Q: What does r2SCAN give for IrZn4C3 (P-1, No. 2)?
A: The unit-cell volume is 823.0 Å³ and the number of formula units Z is 8.

Q: What does r2SCAN give for YNi2B2 (C2/c, No. 15)?
A: The unit-cell volume (Z = 4) is 240.3 Å³ and the volume per atom is 12.01 Å³.

Task: estimate the r2SCAN result for Ba2HgAs2 (Cmc2_1, No. 36).
Answer: unit-cell volume 657.2 Å³ and number of atoms in the cell 20

Task: estimate the r2SCAN result for RbAuC2 (P4_2/mmc, No. 131).
Answer: unit-cell volume (8 atoms) 213.8 Å³

Q: What does r2SCAN+rVV10 give for Ba6Pt2Se (C2/m, No. 12)?
A: The unit-cell volume is 835.7 Å³ and the number of atoms in the cell is 18.

Task: estimate the PBE result for ZrTaPtZn (P4mm, No. 99).
Answer: unit-cell volume 70.59 Å³ and number of atoms in the cell 4

Q: What does r2SCAN+D3(BJ) give for WSeTe (Pm, No. 6)?
A: The unit-cell volume is 140.9 Å³ and the number of formula units Z is 2.

Task: estimate the r2SCAN result for MgBe4O5 (Cmc2_1, No. 36).
Answer: unit-cell volume 306.0 Å³ and number of atoms in the cell 40

Q: What does LDA give for LaNiIrGaGe (P4/nmm, No. 129)?
A: The unit-cell volume (Z = 2) is 172.8 Å³.

Q: What does r2SCAN give for PbCd4Se5 (Imm2, No. 44)?
A: The unit-cell volume is 615.2 Å³ and the number of atoms in the cell is 20.

Task: estimate the SevenNet-0 (machine-learned potential) result for ordered NiGa0.8Al0.2 (P4/mmm, No. 123) (remark: doubtful: it relaxed to a cell whose proportions differ from the given one's by over 8%).
Answer: unit-cell volume (10 atoms) 123.8 Å³

Q: What does optB88-vdW give for delta-NbNi3?
A: The unit-cell volume (8 atoms) is 98.62 Å³.

Q: What does r2SCAN give for YNiHfN3 (R3m, No. 160)?
A: The unit-cell volume (hexagonal axes, Z = 3) is 250.9 Å³ and the volume per atom is 13.94 Å³.

Q: What does HSE03 give for LiCuS (P6_3/mmc, No. 194)?
A: The unit-cell volume (6 atoms) is 89.31 Å³.

Q: What does PBEsol give for LaAg2SnGe (I4mm, No. 107)?
A: The unit-cell volume is 219.8 Å³, the number of atoms in the cell is 10 and the volume per atom is 21.98 Å³.

Task: estimate the r2SCAN result for K6O3F (P2_1/m, No. 11).
Answer: unit-cell volume 433.6 Å³ and number of formula units Z 2

Task: estimate the r2SCAN result for RbBaNbS4 (Pnma, No. 62).
Answer: unit-cell volume (Z = 4) 839.4 Å³ and volume per atom 29.98 Å³

Q: What does PBEsol give for Ba2MgTe2F2 (P-4m2, No. 115)?
A: The unit-cell volume (7 atoms) is 191.8 Å³.

Q: What does MACE-MPA-0 (machine-learned potential) give for Ti2SiGe (C2/m)?
A: The unit-cell volume (8 atoms) is 122.8 Å³.

Q: What does r2SCAN give for Na12Ce7O19(O2) (P1, No. 1)?
A: The unit-cell volume (Z = 1) is 577.6 Å³ and the volume per atom is 14.44 Å³.

Q: What does r2SCAN+rVV10 give for CsRbSnTe2Se (C2/m, No. 12)?
A: The unit-cell volume is 1034 Å³ and the number of formula units Z is 4.

Q: What does PBE give for ordered Ta0.5Nb0.5As0.5Sb0.5 (Pc, No. 7)?
A: The unit-cell volume is 156.9 Å³ and the number of atoms in the cell is 8.

Q: What does r2SCAN give for FeAu4 (C2/m, No. 12)?
A: The unit-cell volume is 335.6 Å³ and the number of formula units Z is 4.

Q: What does HISS+SOC give for BaCuZn2 (R-3m, No. 166)?
A: The unit-cell volume (hexagonal axes, 12 atoms) is 293.6 Å³.

Q: What does SevenNet-l3i5 (machine-learned potential) give for PdAu (P4/nmm)?
A: The unit-cell volume (Z = 2) is 66.95 Å³.

Q: What does r2SCAN+rVV10 give for Y12Ni3Zn4 (R3, No. 146)?
A: The unit-cell volume (hexagonal axes, Z = 3) is 1405 Å³.

Q: What does r2SCAN give for AgInSe2 (Pmn21)?
A: The unit-cell volume (8 atoms) is 227.2 Å³ and the volume per atom is 28.40 Å³.

Q: What does r2SCAN+rVV10 give for In2Sb2O5Cl2 (P-1)?
A: The unit-cell volume is 411.0 Å³ and the number of atoms in the cell is 22.

Task: estimate the MACE-MPA-0 (machine-learned potential) result for LuCu2As2 (P-3m1, No. 164).
Answer: unit-cell volume 91.08 Å³, number of atoms in the cell 5 and volume per atom 18.22 Å³

Task: estimate the r2SCAN result for Ti2V3B2N3 (Cmmm).
Answer: unit-cell volume 184.2 Å³ and number of formula units Z 2

Q: What does r2SCAN give for wurtzite GaP (P6_3mc, No. 186)?
A: The unit-cell volume is 81.01 Å³ and the number of formula units Z is 2.

Task: estimate the PET-OMAD-S (machine-learned potential) result for B4PBiSb2 (R3m).
Answer: unit-cell volume (hexagonal axes) 401.0 Å³, number of formula units Z 3 and volume per atom 16.71 Å³